Simulation summary

- tetragonal SnAl2ZnN4 (I-4, no. 82): mBEEF unit cell volume (16 atoms) 189.3 Å³, volume per atom 11.83 Å³
- orthorhombic Ga3Au6Nb2Ta (Cmmm, no. 65): HSE06 unit cell volume (24 atoms) 408.9 Å³